HISS+SOC run on monoclinic Br2 Cs1 F1 Sn1(010) surface (space group #11), 10.9 Å film finished: calculated bandgap energy = 3.3 eV
r²SCAN run on Ti27CuP16 (space group Cm) finished: density of electronic states at εF = 0.61 per eV per atom
the Bethe-Salpeter equation for an X-ray absorption spectrum (on r2SCAN's bands) run on orthorhombic C1 Cl1 F3 (space group #36) finished: BSE absorption cross-section at the first C K-edge peak = 6.00 Mb
HSE06 run on PdBr4Cl (space group P-1) finished: calculated lowest direct bandgap = 1.50 eV